Simulation summary

| formula | space group | case | theory | average nearest-neighbor distance [angstrom] | film thickness (nucleus to nucleus) [angstrom] | shortest interatomic contact [angstrom] |
|---|---|---|---|---|---|---|
| Cs2SeF4Cl2 | I4/m | (101) surface, 17.4 Å film | DFT (PBEsol) | 2.271 | 14.72 | 1.895 |